DFT results

1. Mn4Ca2N2AsP (Amm2): PBEsol+DMFT (remark: not the ground state) coefficient of the T-linear term in the electronic heat capacity 82.54 mJ/(mol K²)
2. (11-20)-oriented intermetallic Co4PdNi surface (P3m1), 3.8 Å film: PBEsol+DMFT coefficient of the T-linear term in the electronic heat capacity 232.56 mJ/(mol K²)
3. 1T-VS2: PBEsol+DMFT coefficient of the T-linear term in the electronic heat capacity 9.957 mJ/(mol K²)
4. (10-11)-oriented intermetallic Y4Ru2Ag surface (R-3m), 8.2 Å film: PBEsol+DMFT coefficient of the T-linear term in the electronic heat capacity 12.236 mJ/(mol K²)
5. RuAl3 (P63/mmc): PBEsol+DMFT coefficient of the T-linear term in the electronic heat capacity 2.432 mJ/(mol K²)
6. scandium titanium tin nitride (Sc3TiSn2N2) (P3m1): PBEsol+DMFT coefficient of the T-linear term in the electronic heat capacity 8.096 mJ/(mol K²)
7. intermetallic TaFeNiGa (I-4m2): PBEsol+DMFT coefficient of the T-linear term in the electronic heat capacity 16.268 mJ/(mol K²)
8. Co2NiSn2 (R3m): PBEsol+DMFT coefficient of the T-linear term in the electronic heat capacity 10.225 mJ/(mol K²)
9. intermetallic CoCu2Al3 (P-3m1): PBEsol+DMFT coefficient of the T-linear term in the electronic heat capacity 4.758 mJ/(mol K²)
10. tin molybdenum selenide (SnMoSe4) (Cm): PBEsol+DMFT coefficient of the T-linear term in the electronic heat capacity 6.906 mJ/(mol K²)
11. Ta4Rh (I4/m): PBEsol+DMFT coefficient of the T-linear term in the electronic heat capacity 8.525 mJ/(mol K²)
12. (010)-oriented intermetallic Fe5NiAl6 surface (Cmmm), 18.1 Å film: PBEsol+DMFT coefficient of the T-linear term in the electronic heat capacity 92.11 mJ/(mol K²)
13. barium rhodium germanide (BaRh2Ge2) (I4/mmm): PBEsol+DMFT coefficient of the T-linear term in the electronic heat capacity 3.140 mJ/(mol K²)
14. ruthenium iridium oxide (RuIrO4) (I4_1md): PBEsol+DMFT coefficient of the T-linear term in the electronic heat capacity 10.554 mJ/(mol K²)
15. Mo2Si3C5 (R3m), -1% biaxial strain in the (0001) plane: PBEsol+DMFT coefficient of the T-linear term in the electronic heat capacity 10.63 mJ/(mol K²)
16. epsilon-Ni3N, +0.5% uniaxial strain along [1-100]: PBEsol+DMFT coefficient of the T-linear term in the electronic heat capacity 7.976 mJ/(mol K²)